{"compound": "MoWP2O8F2", "space_group": "P-1", "method": "WC", "remark": "another spin order may be lower", "net magnetic moment [μB/formula unit]": 2.37}
{"compound": "Fe2Mo3O8", "space_group": "Cmc21", "method": "r²SCAN+U", "net moment per formula unit [μB]": 0.00}
{"compound": "EuPtN", "space_group": "P4_2/mmc", "method": "r2SCAN meta-GGA", "magnetic moment [μB per formula unit]": 6.80}
{"compound": "CsCoF4", "space_group": "Pmma", "method": "r²SCAN+U", "magnetic moment per formula unit [μB]": 0.00}
{"compound": "Sb7Te13", "space_group": "P-3m1", "method": "rev-vdW-DF2", "magnetic moment [μB/formula unit]": 0.00}
{"compound": "rhombohedral BTO", "method": "r2SCAN meta-GGA", "total magnetization per formula unit [Bohr magnetons]": 0.00}
{"compound": "Hf3Mo3SiAs2", "space_group": "P-62m", "method": "r2SCAN meta-GGA", "magnetic moment [μB per formula unit]": 0.00}
{"compound": "Zr5FeZn4", "space_group": "P4/mmm", "method": "HSE06 hybrid DFT", "remark": "other calculations of this phase find no net moment", "total magnetic moment per formula unit [μB]": 0.54}
{"compound": "Cu2TcI6", "space_group": "R-3", "method": "r²SCAN+rVV10", "magnetic moment [μB/formula unit]": 0.00}
{"compound": "Sr8CoIrAu2", "space_group": "I4/mmm", "method": "DFT-LDA", "total magnetic moment per formula unit [μB]": 0.00}
{"compound": "OsSbO4", "space_group": "C2/c", "method": "r2SCAN meta-GGA", "net magnetic moment [μB per formula unit]": 0.00}
{"compound": "LiMn3O(PO4)3", "space_group": "P2_1/m", "method": "r²SCAN+U", "total magnetic moment [μB per formula unit]": 0.00}
{"compound": "CsBiTe4", "space_group": "P4/nbm", "method": "r²SCAN+rVV10", "total magnetic moment [μB per formula unit]": 0.00}
{"compound": "CaFeB", "space_group": "P4/nmm", "method": "r²SCAN+rVV10", "remark": "the magnetic order is undecided", "total spin moment [μB per formula unit]": 1.0}
{"compound": "Pr2Mn4Si3Ge", "space_group": "Amm2", "method": "PBEsol+SOC", "remark": "doubtful; another spin order may be lower", "magnetic moment [μB/formula unit]": 10.18}
{"compound": "CsSc3Ta2W2O16", "space_group": "P2/c", "method": "r2SCAN meta-GGA", "total spin moment [μB/formula unit]": 0.00}
{"compound": "YRh2Sb", "space_group": "Fm-3m", "method": "r2SCAN meta-GGA", "total spin moment [μB/formula unit]": 0.00}
{"compound": "Fe6AlGa2B6", "space_group": "C2/m", "method": "DFT (PBEsol)", "remark": "another spin order may be lower", "magnetic moment per formula unit [μB]": 7.29}
{"compound": "B2 NbRu", "space_group": "Pm-3m", "method": "r2SCAN meta-GGA", "magnetic moment [μB/formula unit]": 0.49}
{"compound": "Er5Ru2Zn2", "space_group": "I4/mmm", "method": "r2SCAN meta-GGA", "remark": "4f moments left out; the magnetic order is undecided", "net magnetisation [μB per formula unit]": 0.42}
{"compound": "CsZr4N5", "space_group": "Cmmm", "method": "r²SCAN+rVV10", "total magnetic moment per formula unit [μB]": 0.00}
{"compound": "Pr2O2Te (praseodymium oxytelluride)", "space_group": "P-3m1", "method": "r2SCAN meta-GGA", "remark": "doubtful: the cell isn't fully relaxed; another spin order may be lower", "net magnetic moment [μB per formula unit]": 4.0}
{"compound": "Co2AgCu", "space_group": "R3m", "method": "HSE12s", "remark": "another spin order may be lower", "net moment per formula unit [μB]": 3.96}
{"compound": "WMn", "space_group": "Cmmm", "method": "LAK", "remark": "another spin order may be lower", "total magnetic moment [μB/formula unit]": 2.27}
{"compound": "Nb2WO5I6", "space_group": "C2", "method": "r²SCAN+D4", "net moment [μB/formula unit]": 0.00}
{"compound": "Ge2Bi5", "space_group": "Pmmn", "method": "r²SCAN+rVV10", "total spin moment [μB per formula unit]": 0.00}
{"compound": "CuHg3Te4", "space_group": "I-42m", "method": "DFT (PBE)", "net moment per formula unit [μB]": 0.00}
{"compound": "Mg3Mn2HgTe6", "space_group": "P3m1", "method": "r2SCAN meta-GGA", "remark": "not the ground state", "magnetic moment [μB per formula unit]": 10.00}
{"compound": "Cu2CdSnTe3Se", "space_group": "Cm", "method": "r²SCAN+rVV10", "net magnetic moment [μB per formula unit]": 0.00}
{"compound": "Ca4Pb4FeAl3V4O24", "space_group": "P-43m", "method": "HSE06 hybrid DFT", "magnetic moment per formula unit [μB]": 0.00}
{"compound": "Ba4SiP4", "space_group": "P-43n", "method": "r²SCAN+rVV10", "magnetic moment per formula unit [μB]": 0.00}
{"compound": "Sr2SiS4", "space_group": "P21", "method": "r²SCANh", "net moment [μB/formula unit]": 0.00}